formula; space group; theory; result
AlV; P6̄m2, hexagonal; PBEsol; "unit-cell volume 28.40 Å³; number of atoms in the cell 2"
La₃Tl₃Se₂STe₃; Cm, monoclinic; MACE-MPA-0 (machine-learned potential); cell volume V (24 atoms) 851.8 Å³